First-principles data

gray Se / PET-OMat-S (machine-learned potential) / unit-cell volume 89.58 Å³ / number of atoms in the cell 3
Hg2MgS3 in Cc / hybrid DFT (HSE06) / unit-cell volume (24 atoms) 596.0 Å³ / volume per atom 24.83 Å³
HfGeSi2O8 in I-4m2 / SevenNet-l3i5 (machine-learned potential) / unit cell volume 249.4 Å³ / number of atoms in the cell 24 / volume per atom 10.39 Å³
AuMn in Pm-3m / DFT (r2SCAN) (remark: not the ground state) / unit cell volume (Z = 1) 33.12 Å³
Ga3ZnLiAs4 in I222 / HSEsol / conventional cell volume (Z = 2) 368.8 Å³
Cu4Y3Ge4 in Immm / hybrid DFT (HSE06) / volume of the conventional unit cell 389.0 Å³ / number of formula units Z 2 / volume per atom 17.68 Å³
SnLi2GeSe4 in Cm / SevenNet-0 (machine-learned potential) (remark: doubtful: it relaxed to a cell whose proportions differ from the given one's by over 8%) / unit-cell volume 406.6 Å³ / number of formula units Z 2
MgAgCa2 in P21/m / PET-MAD-S 1.6 (machine-learned potential) / cell volume 232.5 Å³ / number of atoms in the cell 8 / volume per atom 29.06 Å³
TiNi6Pd in P4/mmm / DFT (r2SCAN) / unit-cell volume (Z = 1) 92.48 Å³
AlNi5Se2 in I4/mmm / r2SCAN+rVV10 / cell volume (16 atoms) 229.6 Å³
LiF / PET-OMat-S (machine-learned potential) / conventional cell volume 66.96 Å³ / number of atoms in the cell 8 / volume per atom 8.370 Å³
Sr3Ba3P3I2Cl in Cm / DFT-PBEsol / conventional cell volume (Z = 2) 830.8 Å³ / volume per atom 34.61 Å³